Calculated properties

Tc2Si [I4/mmm] was studied in DFT-r2SCAN, where its unit cell volume (6 atoms) equals 79.02 Å³ and its volume per atom equals 13.17 Å³.
D1a Ni4W was studied in DFT-PBEsol, where its cell volume (Z = 2) equals 112.8 Å³ and its volume per atom equals 11.28 Å³.
Zn2PdRh [Fm-3m] was studied in DFT-r2SCAN, where its conventional cell volume equals 216.5 Å³ and its number of formula units Z equals 4.
SnCdSe2 [P4/mmm] was studied in PET-OMAD-S (machine-learned potential), where its unit cell volume equals 96.54 Å³ and its number of formula units Z equals 1.
Within DFT-PBEsol, NiPdGe [P63/mmc] is found to have a volume of the conventional unit cell of 79.55 Å³ and a number of formula units Z of 2.
Within DFT-HSE06, defect chalcopyrite ZnGa2Se4 [I-4] is found to have a volume of the unit cell (14 atoms) of 343.1 Å³.
TaBiSr2O6 [Fm-3m] was studied in TPSS, where its unit cell volume equals 626.7 Å³ and its number of atoms in the cell equals 40.
Within DFT-PBE, MoRuN2 [Pnnm] (remark: doubtful: the cells may differ in a second way, such as a distortion that only some of them made, so their differences needn't come from the stated change) is found to have a cell volume of 79.58 Å³ and a number of formula units Z of 2.